Calculated properties

According to r2SCAN, Na2BeB2O5 (C2/c) has a volume of the conventional unit cell (40 atoms) of 410.8 Å³.
At the r²SCAN+rVV10 level, cesium selenocyanate (Pnma) shows a unit-cell volume (16 atoms) of 432.2 Å³.
According to r2SCAN, HfTi3N5 (Cmcm) has a cell volume V of 365.4 Å³, a number of atoms in the cell of 36 and a volume per atom of 10.15 Å³.
At the PET-OMat-S (machine-learned potential) level, AuAl (P213) shows a unit cell volume (8 atoms) of 137.2 Å³ and a volume per atom of 17.15 Å³.
According to PBEsol, Cd5HgS6 (P-3m1) has a unit cell volume (12 atoms) of 238.5 Å³ and a volume per atom of 19.88 Å³.
At the r2SCAN level, Mn5Fe (P-62m) shows a volume of the conventional unit cell of 61.83 Å³, a number of atoms in the cell of 6 and a volume per atom of 10.30 Å³.
According to r2SCAN, RuNi3 (I4/mmm) has a volume of the conventional unit cell of 89.66 Å³, a number of formula units Z of 2 and a volume per atom of 11.21 Å³.
According to r²SCAN+rVV10, ScHf2N3 (C2/m) has a unit cell volume of 273.8 Å³ and a number of formula units Z of 4.
According to r2SCAN, Ir5Al6 (Immm) has a unit cell volume (Z = 2) of 313.8 Å³.
At the optB86b-vdW level, SrTi2Si2 (P-3m1) shows a unit cell volume (5 atoms) of 117.6 Å³.
According to HSE06, Rh2NiInB (P4/mmm) has a unit cell volume of 64.99 Å³ and a number of formula units Z of 1.
According to PW91, HfC2 (P6/mmm) has a conventional cell volume of 29.26 Å³, a number of formula units Z of 1 and a volume per atom of 9.755 Å³.
According to r2SCAN, NaCaSb (F-43m) has a unit cell volume of 399.7 Å³ and a number of atoms in the cell of 12.
According to TM, PoAlGaS4 (I-4) has a cell volume V of 318.6 Å³ and a number of formula units Z of 2.
According to r²SCAN+U+rVV10, BeWCl5 (C2/m) has a volume of the unit cell of 715.4 Å³, a number of atoms in the cell of 28 and a volume per atom of 25.55 Å³.
According to r2SCAN, V8WGe (Amm2) has a cell volume of 273.6 Å³ and a number of formula units Z of 2.
At the PET-OMat-S (machine-learned potential) level, Nb4AuAlC2 (P-6m2) shows a volume of the conventional unit cell (Z = 1) of 120.6 Å³.
At the r²SCAN+U level, Fe2GaF3 (C2) shows a unit cell volume (Z = 2) of 201.4 Å³ and a volume per atom of 16.78 Å³.
At the PBEsol level, Pb5SO8 (P2_1/c) shows a unit-cell volume (56 atoms) of 990.8 Å³.
According to r²SCAN+rVV10, RbSbO2 (C2/c) has a cell volume (Z = 4) of 322.7 Å³.
At the LDA level, BaSrHfZrO6 (F-43m) shows a conventional cell volume of 557.0 Å³, a number of atoms in the cell of 40 and a volume per atom of 13.92 Å³.
According to r2SCAN, TaNb2Mo2W6 (Cm) has a unit-cell volume (22 atoms) of 359.2 Å³.
At the PBE level, In4AuAlAs5P (Cm) shows a cell volume of 653.5 Å³ and a number of atoms in the cell of 24.
According to PBEsol, BaSnO2S (P4/mmm) has a unit cell volume of 89.21 Å³, a number of atoms in the cell of 5 and a volume per atom of 17.84 Å³.
At the r²SCAN+rVV10 level, NpICl3 (P21/m) shows a conventional cell volume of 332.9 Å³, a number of atoms in the cell of 10 and a volume per atom of 33.29 Å³.
According to SevenNet-l3i5 (machine-learned potential), PtAg3Ga4 (R3) has a unit cell volume (hexagonal axes) of 410.5 Å³ and a number of formula units Z of 3.
At the r²SCANh level, Heusler Ni2TiIn shows a conventional cell volume (Z = 4) of 221.3 Å³.
According to MACE-MPA-0 (machine-learned potential), Nb2Os3Co (R-3m) has a cell volume V (hexagonal axes) of 273.3 Å³, a number of atoms in the cell of 18 and a volume per atom of 15.18 Å³.
According to LDA, iron selenide (P4/nmm) (remark: doubtful) has a cell volume V of 68.34 Å³ and a number of atoms in the cell of 4.
At the PBE+U level, ScNiO3 (Pnma) shows a unit cell volume (Z = 4) of 228.4 Å³.
According to PET-OMAD-S+D3(BJ) (machine-learned potential), orthorhombic bismuth trifluoride has a volume of the conventional unit cell of 209.4 Å³, a number of atoms in the cell of 16 and a volume per atom of 13.09 Å³.
At the PBEsol level, Mo2H (I41/amd) shows a unit cell volume of 263.7 Å³ and a number of formula units Z of 8.